{"formula": "Al5PtCe", "sg": "P4/mmm, No. 123", "xc": "r²SCAN", "distance to the convex hull [meV per atom]": 47, "atomisation energy per atom [eV/atom]": 4.61, "D(EF) [per eV per atom]": 0.45, "bare Sommerfeld coefficient [mJ/(mol K²)]": 7.35, "D_calc [g cm⁻³]": 5.95, "ΔEf with SOC [eV/atom]": -0.666}